When Cmcm Pd3S(110) on Fd-3m MgAl2O4(110) is calculated with r²SCAN+rVV10, the d_min (film–substrate) is 2.08 Å and the interfacial dipole shift is 0.67 eV. When the tetragonal Si3Ge(110) [diamond structure (100)]/orthorhombic MoO3(100) interface is calculated with r²SCAN+rVV10, the interface separation energy is 2.14 J/m², the d_min (film–substrate) is 1.68 Å and the interfacial dipole shift is -2.08 eV.